| crystal | space group | system | theory | remark | result | experimental value |
|---|---|---|---|---|---|---|
| alpha-GeTe | R3m | - | r2SCAN+rVV10 | - | net magnetic moment μ 0.00 μ_B/atom | - |
| NaEu2Se3 | Immm | - | r2SCAN+rVV10 | - | E_f -2.01 eV/atom | - |
| SrPtSnSi2 | I4mm | - | DFT (r2SCAN) | - | Si 3p electron count per atom (filled states) 2.9; silicon 3p band centre (filled states only, Fermi level at zero) -3.69 eV | - |
| lead titanate/potassium tantalate heterojunction grown on SrTiO3(001) | - | - | a dielectric-dependent hybrid + spin-orbit coupling | - | valence-band edge of PbTiO3 above that of KTaO3 1.311 eV; calculated band gap Eg of PbTiO3 2.410 eV; calculated band gap Eg of KTaO3 3.854 eV | - |
| HfCuSn | P4/nmm | - | hybrid DFT (HSE06) | - | bulk elastic modulus 119 GPa | - |
| Sr2Cu2Ga3 | C2/m | - | DFT (r2SCAN) | - | E_f -0.33 eV/atom | - |
| In2Pd3Zn | P4/mmm | on the lattice of Mg2Pd3Zn | optB88-vdW | - | calculated band gap Eg 0.00 eV | - |
| CaCo2O4 | Cmcm | - | r2SCAN+U | - | average electron effective mass 18.00 m_e | - |
| NiInF6 | R-3 | - | DFT (r2SCAN) | - | E_f -2.34 eV/atom | - |
| La5Sn2Ge | Pbam | - | DFT (r2SCAN) | - | elastic stiffness constant C11 61.5 GPa; elastic stiffness constant C12 30.0 GPa; elastic stiffness constant C13 42.9 GPa; elastic stiffness constant C22 80.8 GPa; elastic stiffness constant C23 35.9 GPa; elastic stiffness constant C33 82.3 GPa | - |
| Mg6PtAu | R-3m | - | DFT (r2SCAN) | - | ε″ (interband, 0.5 eV) 47; ε″ (interband, 0.75 eV) 25; ε″ (interband, 1 eV) 14; ε″ (interband, 1.25 eV) 6.7; ε″ (interband, 1.5 eV) 7.3; ε″ (interband, 2 eV) 26 | - |
| CaCoTeO6 | C2 | - | r2SCAN+U shifted to the HSE06 gap | - | zero-frequency electronic refractive index 2.13; ε_inf 4.54; refractive index at 589 nm 2.25; birefringence in the long-wavelength limit 0.244; birefringence at 589 nm 0.318; Abbe number (νd) 11 | - |
| ScHf2Sb | Cmcm | - | DFT (r2SCAN) | - | net magnetic moment μ 0.00 μ_B/atom | - |
| Bi2Te3-type indium(III) telluride | - | - | optB86b-vdW | - | E_f -0.25 eV/atom | In2Te3 (F-43m): formation enthalpy = -192 kJ/mol |
| Rh3Sb2As2 | P2_1/c | - | DFT (r2SCAN) | - | plasma energy 2.75 eV; square root of the mean-square Fermi velocity 3.12 ×10⁵ m/s; λ × ρ0 22.6 ×10⁻¹⁶ Ω m²; smallest principal plasma frequency 2.48 eV; plasma frequency along the direction where it is highest 2.95 eV; ρλ along the most favorable axis 19.7 ×10⁻¹⁶ Ω m² | - |
| Bi4Ge0.5Sn0.5Te7 | P-3m1 | random-alloy phase | r2SCAN+rVV10 | - | average germanium–tellurium nearest-neighbour (NN) separation 3.02 Å; average tin–tellurium nearest-neighbour (NN) separation 3.13 Å | - |
| Ni2Zn2Ge | P-3m1 | - | DFT (LDA) | doubtful: the average over energy may be far from the value at the Fermi level itself, and can even change the other way | DOS near EF (about ±0.2 eV) 0.439 states/eV per atom | - |
| BaAg4Te3 | P4/mmm | - | r2SCAN+rVV10 | - | phonon cut-off frequency ν_max 145 cm^-1; ωLO,max at Γ 145 cm^-1; arithmetic mean of the phonon frequencies 76 cm^-1; Debye characteristic temperature from the first moment of the phonon spectrum 146 K; largest phonon DOS gap 0 cm^-1; ZPE 14.1 meV atom⁻¹ | - |
| MgAuZn4 | F-43m | - | DFT (r2SCAN) | - | calculated electronic band gap Eg with SOC included 0.00 eV | - |
| In2BiSb | P21/m | -0.75% biaxial strain in the (100) plane | DFT-PBEsol | - | average in-plane normal stress (+ tensile, − compressive) -0.323 GPa | - |
| ZrSn2O4 | P4/mmm | - | hybrid DFT (HSE06) | - | calculated band gap Eg 2.66 eV | - |
| ordered Mg0.2Zn0.8O | R-3m | - | DFT-PBEsol | - | lowest optical-branch frequency at the BZ center (negative for an imaginary mode) 77.71 cm^-1 | - |
| gallium tantalate | C2/m | - | DFT (r2SCAN) | - | E_hull 11 meV atom⁻¹; E_coh 6.37 eV/atom; D_calc 7.01 g cm⁻³; E_form (SOC) -2.673 eV/atom | - |
| C10H16N4O5 | C2/c | - | r2SCAN+rVV10 | - | volume 8.8 Å^3/atom | - |